Simulation summary

HfTa2N4 [C2/m, no. 12], (2 0 1) slab
functional: RPBE
ΔE_ads of undissociated H2O at the RPBE level: -0.49 eV